Task: estimate the r2SCAN meta-GGA result for tetragonal V3Ge in No. 123.
Answer: mean Bader charge (V) 0.43 e and mean Bader charge (Ge) -1.29 e

Task: estimate the r2SCAN+rVV10 result for C6H10N4O8S2Zn in P-1.
Answer: mean Bader charge (Zn) 1.42 e, mean Bader charge (C) 0.28 e, mean Bader charge (O) -1.37 e, mean Bader charge (N) -0.83 e, mean Bader charge (H) 0.43 e and mean Bader charge (S) 3.45 e

Task: estimate the r2SCAN+rVV10 result for monoclinic CaHPO3·H2O in No. 14.
Answer: mean Bader charge (Ca) 1.67 e, mean Bader charge (H) 0.22 e, mean Bader charge (P) 3.67 e and mean Bader charge (O) -1.50 e

Q: What does r2SCAN meta-GGA give for orthorhombic PuRuSi in No. 62?
A: The mean Bader charge (Pu) is 1.17 e, the mean Bader charge (Ru) is -1.03 e and the mean Bader charge (Si) is -0.14 e.

Q: What does r2SCAN+rVV10 give for C2H6Br3InSe in Pnma?
A: The mean Bader charge (In) is 1.37 e, the mean Bader charge (C) is -0.24 e, the mean Bader charge (H) is 0.09 e, the mean Bader charge (Se) is 0.24 e and the mean Bader charge (Br) is -0.55 e.

Task: estimate the r2SCAN+rVV10 result for rhombohedral K4Ac3NpTe8 in No. 166.
Answer: mean Bader charge (K) 0.80 e, mean Bader charge (Ac) 1.91 e, mean Bader charge (Np) 1.72 e and mean Bader charge (Te) -1.33 e

Q: What does r2SCAN+rVV10 give for monoclinic KCrAs2OSe6 in No. 5?
A: The mean Bader charge (K) is 0.86 e, the mean Bader charge (Cr) is 1.27 e, the mean Bader charge (As) is 1.05 e, the mean Bader charge (O) is -1.17 e and the mean Bader charge (Se) is -0.51 e.

Q: What does r2SCAN+U give for monoclinic Ca3Cu3(AsO4)4 in No. 14?
A: The mean Bader charge (Ca) is 1.67 e, the mean Bader charge (Cu) is 1.27 e, the mean Bader charge (As) is 2.82 e and the mean Bader charge (O) is -1.26 e.

Q: What does r2SCAN meta-GGA give for cubic ScNi3 in No. 221?
A: The mean Bader charge (Sc) is 1.50 e and the mean Bader charge (Ni) is -0.50 e.

Q: What does r2SCAN+rVV10 give for monocarboaluminate (Ca4Al2(CO3)(OH)12·5H2O)?
A: The mean Bader charge (Ca) is 1.63 e, the mean Bader charge (Al) is 2.60 e, the mean Bader charge (H) is 0.60 e, the mean Bader charge (C) is 2.34 e and the mean Bader charge (O) is -1.37 e.

Q: What does r2SCAN meta-GGA give for Y3Os in Pnma?
A: The mean Bader charge (Y) is 1.09 e and the mean Bader charge (Os) is -3.28 e.

Q: What does r2SCAN meta-GGA give for Zr2Co in C2/m?
A: The mean Bader charge (Zr) is 0.88 e and the mean Bader charge (Co) is -1.76 e.

Task: estimate the r2SCAN meta-GGA result for monoclinic BiAm3O3 in No. 12.
Answer: mean Bader charge (Bi) -1.11 e, mean Bader charge (Am) 1.71 e and mean Bader charge (O) -1.34 e

Q: What does r2SCAN meta-GGA give for CuSb(PO4)2 in P21/m?
A: The mean Bader charge (Cu) is 1.31 e, the mean Bader charge (Sb) is 2.56 e, the mean Bader charge (P) is 3.86 e and the mean Bader charge (O) is -1.45 e.

Q: What does r2SCAN meta-GGA give for tetragonal ScFeNi2C in No. 123?
A: The mean Bader charge (Sc) is 1.56 e, the mean Bader charge (Fe) is 0.12 e, the mean Bader charge (Ni) is -0.21 e and the mean Bader charge (C) is -1.26 e.

Task: estimate the r2SCAN meta-GGA result for tetragonal V3MnPd12 in No. 123.
Answer: mean Bader charge (V) 1.29 e, mean Bader charge (Mn) 0.95 e and mean Bader charge (Pd) -0.40 e

Q: What does r2SCAN meta-GGA give for orthorhombic Ca2Mg3Ag4 in No. 64?
A: The mean Bader charge (Ca) is 1.37 e, the mean Bader charge (Mg) is 1.34 e and the mean Bader charge (Ag) is -1.69 e.

Task: estimate the r2SCAN meta-GGA result for cubic Nb6NiIr in No. 200.
Answer: mean Bader charge (Nb) 0.57 e, mean Bader charge (Ni) -1.18 e and mean Bader charge (Ir) -2.26 e

Q: What does r2SCAN meta-GGA give for monoclinic NdTmS3 in No. 11?
A: The mean Bader charge (Nd) is 1.97 e, the mean Bader charge (Tm) is 1.98 e and the mean Bader charge (S) is -1.32 e.

Task: estimate the r2SCAN meta-GGA result for Sc5Co2Cu in I4/mcm.
Answer: mean Bader charge (Sc) 1.30 e, mean Bader charge (Co) -2.24 e and mean Bader charge (Cu) -1.95 e

Task: estimate the r2SCAN+rVV10 result for C24H40FeN2O4 in P-1.
Answer: mean Bader charge (N) -1.22 e, mean Bader charge (H) 0.10 e, mean Bader charge (Fe) 0.84 e, mean Bader charge (C) 0.12 e and mean Bader charge (O) -1.29 e

Q: What does r2SCAN+rVV10 give for monoclinic C7H4IN in No. 14?
A: The mean Bader charge (C) is 0.11 e, the mean Bader charge (H) is 0.10 e, the mean Bader charge (N) is -1.29 e and the mean Bader charge (I) is 0.12 e.

Task: estimate the r2SCAN meta-GGA result for hexagonal TiMnB in No. 189.
Answer: mean Bader charge (Ti) 1.43 e, mean Bader charge (Mn) 0.03 e and mean Bader charge (B) -1.46 e

Q: What does r2SCAN meta-GGA give for tetragonal ZrTi3Ru2 in No. 123?
A: The mean Bader charge (Zr) is 0.00 e, the mean Bader charge (Ti) is 1.08 e and the mean Bader charge (Ru) is -1.62 e.